Calculated properties

Compound	Space group	Method	Thermodynamic critical field at 0 K [mT]
Ta3AlB8	#191	derived from Eliashberg theory (on r²SCAN's linear response, with PBEsol's spin-orbit correction)	45